Cs3Rb2CuBiSb [R3m] by PBEsol → cell volume (hexagonal axes, 24 atoms) 994.6 Å³
SrAu2GaSn [Imm2] by optB88-vdW → unit cell volume (10 atoms) 242.1 Å³
In2HfN3 [P-3m1] by r2SCAN → unit-cell volume (6 atoms) 75.58 Å³
Al2InGaO6 [R3] by LDA → unit cell volume (hexagonal axes) 286.4 Å³, number of formula units Z 3
dimanganese arsenide [P4/nmm] by PET-OMat-S (machine-learned potential) → unit-cell volume (Z = 2) 83.18 Å³
Ag2TeCl6 [R-3] by r2SCAN+rVV10 → volume of the unit cell (hexagonal axes, 27 atoms) 673.4 Å³
Mg2HgZnS4 [R3m] by PET-MAD-S 1.6 (machine-learned potential) → volume of the unit cell (hexagonal axes) 545.2 Å³, number of atoms in the cell 24
PtPdSe4 [P21/c] by PBEsol → unit-cell volume 262.3 Å³, number of formula units Z 2
Ga2CO [P-4m2] by r2SCAN → unit-cell volume (4 atoms) 48.60 Å³
TaRuCoCu [F-43m] by LDA → cell volume (Z = 4) 204.7 Å³
Rb2TlPO4 [I-42m] by AM05 → cell volume (Z = 2) 318.5 Å³
Ga5ScN6 [R3] by PBEsol → cell volume (hexagonal axes) 425.3 Å³, number of atoms in the cell 36
Bi2Si2O7 [P21/c] by r2SCAN → cell volume V 626.6 Å³, number of formula units Z 4
Mg3NiPd2Ga3 [P-62m] by r2SCAN → volume of the conventional unit cell 140.7 Å³, number of formula units Z 1, volume per atom 15.63 Å³
LiK2Rb2F5 [C2/m] by PBEsol → cell volume 365.3 Å³, number of formula units Z 2, volume per atom 18.26 Å³
Sr4CaO5 [I4/m] by MACE-MPA-0 (machine-learned potential) → conventional cell volume 337.6 Å³, number of atoms in the cell 20